Computed values

PBEsol gives Co4Pt3Mn2 (C2/m) (-2.4% biaxial strain in the (001) plane) a magnetic moment per atom of 1.36 μB/atom.